1. Sr2ZnN2 (space group I4/mmm), holes: r2SCAN + SOC (remark: The undoped crystal's own electrons and holes change the coefficient by 10 μV/K or more up to 10¹⁸ per cm³ at 900 K, and the second set's often at heavier doping and lower temperature too. Those values hang on the gap, and on giving electrons and holes the same relaxation time. r2SCAN usually makes a gap too narrow. HSE06 gives these bands a gap of 1.64 eV) thermopower S with 1e+18 carriers/cm³ at 600 K 702 μV K⁻¹, thermopower S with 1e+19 carriers/cm³ at 600 K 504 μV K⁻¹, thermopower S with 1e+20 carriers/cm³ at 600 K 308 μV K⁻¹, thermopower S with 1e+21 carriers/cm³ at 600 K 124 μV K⁻¹
2. chalcopyrite LiInSe2, conduction-band electrons: HSE06 + SOC thermopower S with 1e+18 carriers/cm³ at 600 K -406 μV K⁻¹, thermopower S with 1e+19 carriers/cm³ at 600 K -216 μV K⁻¹, thermopower S with 1e+20 carriers/cm³ at 600 K -74 μV K⁻¹
3. CdZn3Se4 (space group P-4m2), conduction-band electrons: HSE06 + SOC thermopower S with 1e+18 carriers/cm³ at 600 K -326 μV K⁻¹, thermopower S with 1e+19 carriers/cm³ at 600 K -148 μV K⁻¹, thermopower S with 1e+20 carriers/cm³ at 600 K -44 μV K⁻¹
4. YNbPd2Sn2 (space group Pmn21), holes: HSE06 + SOC thermopower S with 1e+18 carriers/cm³ at 600 K 312 μV K⁻¹, thermopower S with 1e+19 carriers/cm³ at 600 K 449 μV K⁻¹, thermopower S with 1e+20 carriers/cm³ at 600 K 269 μV K⁻¹, thermopower S with 1e+21 carriers/cm³ at 600 K 122 μV K⁻¹
5. Tl2CO3 (space group C2/m), conduction-band electrons: r2SCAN + SOC thermopower S with 1e+18 carriers/cm³ at 600 K -598 μV K⁻¹, thermopower S with 1e+19 carriers/cm³ at 600 K -401 μV K⁻¹, thermopower S with 1e+20 carriers/cm³ at 600 K -214 μV K⁻¹, thermopower S with 1e+21 carriers/cm³ at 600 K -89 μV K⁻¹
6. Hg(OH)F (space group P212121), electrons: HSE06 + SOC thermopower S with 1e+18 carriers/cm³ at 600 K -505 μV K⁻¹, thermopower S with 1e+19 carriers/cm³ at 600 K -309 μV K⁻¹, thermopower S with 1e+20 carriers/cm³ at 600 K -132 μV K⁻¹
7. GeAs2Te4 (space group R-3m), mobile holes (h⁺): HSE06 + SOC thermopower S with 1e+19 carriers/cm³ at 600 K 322 μV K⁻¹, thermopower S with 1e+20 carriers/cm³ at 600 K 198 μV K⁻¹, thermopower S with 1e+21 carriers/cm³ at 600 K 70 μV K⁻¹
8. CoSbP (space group P21/c), electrons: r2SCAN + SOC (remark: The undoped crystal's own electrons and holes change the coefficient by 10 μV/K or more up to 10¹⁸ per cm³ at 300 K, up to 10²⁰ at 600 K and up to 10²⁰ at 900 K, and the second set's often at heavier doping and lower temperature too. Those values, of which some even have their sign reversed, hang on the gap, and on giving electrons and holes the same relaxation time. r2SCAN usually makes a gap too narrow. HSE06 gives these bands a gap of 0.28 eV) thermopower S with 1e+18 carriers/cm³ at 600 K 87 μV K⁻¹, thermopower S with 1e+19 carriers/cm³ at 600 K -15 μV K⁻¹, thermopower S with 1e+20 carriers/cm³ at 600 K -278 μV K⁻¹, thermopower S with 1e+21 carriers/cm³ at 600 K -155 μV K⁻¹
9. NH4Ga(NH3)F4 (space group C2/m), holes: HSE06 + SOC thermopower S with 1e+18 carriers/cm³ at 600 K 786 μV K⁻¹, thermopower S with 1e+19 carriers/cm³ at 600 K 588 μV K⁻¹, thermopower S with 1e+20 carriers/cm³ at 600 K 389 μV K⁻¹, thermopower S with 1e+21 carriers/cm³ at 600 K 185 μV K⁻¹
10. sodalite-type Ca4Al6O12Te, mobile holes (h⁺): r2SCAN + SOC (remark: The holes are so heavy that they may hop rather than move in bands, which the calculation assumes) thermopower S with 1e+18 carriers/cm³ at 600 K 787 μV K⁻¹, thermopower S with 1e+19 carriers/cm³ at 600 K 589 μV K⁻¹, thermopower S with 1e+20 carriers/cm³ at 600 K 390 μV K⁻¹, thermopower S with 1e+21 carriers/cm³ at 600 K 184 μV K⁻¹
11. YbB6 (space group Pm-3m), mobile holes (h⁺): r2SCAN + SOC (remark: The undoped crystal's own electrons and holes change the coefficient by 10 μV/K or more up to 10²¹ per cm³ at 300 K, up to 10²¹ at 600 K and up to 10²¹ at 900 K, and the second set's often at heavier doping and lower temperature too. Those values, of which some even have their sign reversed, hang on the gap, and on giving electrons and holes the same relaxation time. r2SCAN usually makes a gap too narrow; The holes are so heavy that they may hop rather than move in bands, which the calculation assumes) thermopower S with 1e+18 carriers/cm³ at 600 K -101 μV K⁻¹, thermopower S with 1e+19 carriers/cm³ at 600 K -101 μV K⁻¹, thermopower S with 1e+20 carriers/cm³ at 600 K -102 μV K⁻¹, thermopower S with 1e+21 carriers/cm³ at 600 K -111 μV K⁻¹
12. Sc2SnTe4 (space group C2/m), mobile holes (h⁺): r2SCAN + SOC (remark: The undoped crystal's own electrons and holes change the coefficient by 10 μV/K or more up to 10¹⁹ per cm³ at 300 K, up to 10²⁰ at 600 K and up to 10²⁰ at 900 K, and the second set's often at heavier doping and lower temperature too. Those values, of which some even have their sign reversed, hang on the gap, and on giving electrons and holes the same relaxation time. r2SCAN usually makes a gap too narrow. HSE06 gives these bands a gap of 0.27 eV) thermopower S with 1e+18 carriers/cm³ at 600 K -58 μV K⁻¹, thermopower S with 1e+19 carriers/cm³ at 600 K -28 μV K⁻¹, thermopower S with 1e+20 carriers/cm³ at 600 K 111 μV K⁻¹
13. Ca2MgBiN (space group P4/mmm), mobile holes (h⁺): HSE06 + SOC thermopower S with 1e+18 carriers/cm³ at 600 K 14 μV K⁻¹, thermopower S with 1e+19 carriers/cm³ at 600 K 26 μV K⁻¹, thermopower S with 1e+20 carriers/cm³ at 600 K 65 μV K⁻¹, thermopower S with 1e+21 carriers/cm³ at 600 K 34 μV K⁻¹
14. Ag2GeO3 (space group Cmc21), conduction-band electrons: r2SCAN + SOC (remark: The undoped crystal's own electrons and holes change the coefficient by 10 μV/K or more up to 10¹⁸ per cm³ at 300 K, up to 10¹⁹ at 600 K and up to 10¹⁹ at 900 K, and the second set's often at heavier doping and lower temperature too. Those values hang on the gap, and on giving electrons and holes the same relaxation time. r2SCAN usually makes a gap too narrow. HSE06 gives these bands a gap of 1.18 eV) thermopower S with 1e+18 carriers/cm³ at 600 K -192 μV K⁻¹, thermopower S with 1e+19 carriers/cm³ at 600 K -202 μV K⁻¹, thermopower S with 1e+20 carriers/cm³ at 600 K -98 μV K⁻¹
15. orthorhombic La2Ti2O7 (space group Cmc21), mobile holes (h⁺): HSE06 + SOC thermopower S with 1e+18 carriers/cm³ at 600 K 771 μV K⁻¹, thermopower S with 1e+19 carriers/cm³ at 600 K 572 μV K⁻¹, thermopower S with 1e+20 carriers/cm³ at 600 K 374 μV K⁻¹, thermopower S with 1e+21 carriers/cm³ at 600 K 182 μV K⁻¹
16. Ag2CuPSe4 (space group I-4), mobile holes (h⁺): r2SCAN + SOC (remark: The undoped crystal's own electrons and holes change the coefficient by 10 μV/K or more up to 10¹⁸ per cm³ at 600 K and up to 10¹⁹ at 900 K, and the second set's often at heavier doping and lower temperature too. Those values, of which some even have their sign reversed, hang on the gap, and on giving electrons and holes the same relaxation time. r2SCAN usually makes a gap too narrow. HSE06 gives these bands a gap of 1.22 eV) thermopower S with 1e+18 carriers/cm³ at 600 K 620 μV K⁻¹, thermopower S with 1e+19 carriers/cm³ at 600 K 548 μV K⁻¹, thermopower S with 1e+20 carriers/cm³ at 600 K 354 μV K⁻¹, thermopower S with 1e+21 carriers/cm³ at 600 K 172 μV K⁻¹